α-mercurous molybdate was studied in r2SCAN+rVV10, where its unit cell volume (Z = 4) equals 450.4 Å³ and its volume per atom equals 16.08 Å³.

thallium lead zirconium selenide (Tl2PbZrSe4) (No. 15) was studied in r2SCAN, where its unit cell volume (Z = 4) equals 921.3 Å³ and its volume per atom equals 28.79 Å³.

Ir3Zn (Cmmm) was studied in PET-MAD-S 1.6 (machine-learned potential), where its unit cell volume equals 112.7 Å³, its number of formula units Z equals 2 and its volume per atom equals 14.08 Å³.

ScRuZn2 (Fm-3m) was studied in r2SCAN, where its unit cell volume equals 241.8 Å³ and its number of formula units Z equals 4.

Within r2SCAN+rVV10, MgCd3Sb8Si2Br16 (No. 156) is found to have a unit cell volume (30 atoms) of 987.6 Å³.

Within revPBE, Al3SbAs2 (No. 44) is found to have a unit cell volume of 315.9 Å³ and a number of formula units Z of 2.

WB6C6N6 (No. 148) was studied in r2SCAN, where its unit cell volume (hexagonal axes, 57 atoms) equals 528.4 Å³.

intermetallic NiAuIn2 (No. 10) was studied in LDA, where its unit cell volume (Z = 3) equals 227.4 Å³.

Within rev-vdW-DF2, hexagonal close-packed magnesium is found to have a unit cell volume of 45.58 Å³ and a number of atoms in the cell of 2.

magnesium mercury telluride (Mg3HgTe4) (No. 215) was studied in r2SCAN+rVV10, where its unit cell volume (8 atoms) equals 269.7 Å³.

intermetallic Fe3CoPd2Ni6 (No. 99) was studied in PBEsol, where its unit cell volume (12 atoms) equals 136.9 Å³.

intermetallic W2Ru5Cu (No. 38) was studied in PBEsol, where its unit cell volume equals 218.4 Å³, its number of atoms in the cell equals 16 and its volume per atom equals 13.65 Å³.

Within r2SCAN, Y3AlBr3 (Pm-3m) is found to have a unit cell volume (7 atoms) of 198.9 Å³.

scandium tantalum boride (ScTaB4) (No. 71) was studied in SevenNet-l3i5 (machine-learned potential), where its unit cell volume equals 113.2 Å³ and its number of formula units Z equals 2.

Within revTPSS, thallium mercury selenide (Tl2Hg3Se4) (No. 15) is found to have a unit cell volume of 996.8 Å³ and a number of formula units Z of 4.

La2MgRuO6 (R-3) was studied in r2SCAN, where its unit cell volume (hexagonal axes, Z = 3) equals 367.5 Å³.